Calculated properties

Pb2WO5 (C2/m) / r2SCAN / cell volume (Z = 4): 564.8 Å³ / volume per atom: 17.65 Å³
La2 Lu1 P5 Y2 (C2/m) / PBEsol / cell volume: 471.1 Å³ / number of atoms in the cell: 20
Cs3US4 (Cmmm) / r2SCAN+rVV10 / cell volume (16 atoms): 554.4 Å³
Ag1 Ti1 Zr1 (I4mm) / PBEsol / cell volume (6 atoms): 111.3 Å³ / volume per atom: 18.56 Å³
rubidium niobate (P4mm) / r2SCAN+rVV10 / cell volume: 67.85 Å³ / number of formula units Z: 1
Au1 In1 O3 (C2/c) / PBE / cell volume (20 atoms): 285.5 Å³
Au2 Cs1 Rb1 (Fm-3m) / PBE / cell volume: 631.5 Å³ / number of atoms in the cell: 16
titanium dioxide (P3121) / PBE / cell volume (9 atoms): 181.5 Å³
In4 S1 Se3 (P3m1) / PET-OMAD-S+D3(BJ) (machine-learned potential) / cell volume: 214.1 Å³ / number of atoms in the cell: 8
Cr1 Fe1 P2 Sr1 (I-4m2) / MS-PBEl / cell volume (Z = 2): 177.1 Å³ / volume per atom: 17.71 Å³
Au6 Ni2 Sn3 Sr3 (C2/m) / PBE / cell volume (28 atoms): 632.8 Å³
vanadium(III) chloride (R-3) / HSE06 / cell volume (hexagonal axes, 24 atoms): 661.4 Å³
galaxite (manganese aluminate) / rigid-ion Morse (force field) (remark: not the ground state) / cell volume (56 atoms): 547.7 Å³ / volume per atom: 9.780 Å³
sodium thioarsenate (I-43m) / r2SCAN / cell volume: 349.6 Å³ / number of formula units Z: 2
Sc6 Se2 Te3 (C2/m) / r2SCAN / cell volume (Z = 2): 528.7 Å³
C1 N4 Nb4 Ti1 (P-6m2) / r2SCAN / cell volume (10 atoms): 107.6 Å³
Hf2Ti2VN5 (C2/m) / r2SCAN / cell volume: 206.1 Å³ / number of formula units Z: 2 / volume per atom: 10.31 Å³
K2LiPt2O6 (C2/m) / r2SCAN / cell volume: 298.8 Å³ / number of formula units Z: 2
lanthanum disilicate (C2/m) / PBEsol / cell volume: 320.1 Å³ / number of atoms in the cell: 22
nevskite (bismuth monoselenide) / r2SCAN+rVV10 / cell volume: 360.6 Å³ / number of formula units Z: 6
Mg14SiBi (Amm2) / PBE / cell volume: 727.4 Å³ / number of formula units Z: 2 / volume per atom: 22.73 Å³
Cd1 Pb3 S1 Te3 (Amm2) / r2SCAN / cell volume (16 atoms): 531.1 Å³
tetradymite Bi2Te2S / r2SCAN+D4 / cell volume (hexagonal axes, Z = 3): 483.9 Å³
D03 TaW3 / r2SCAN / cell volume (16 atoms): 258.9 Å³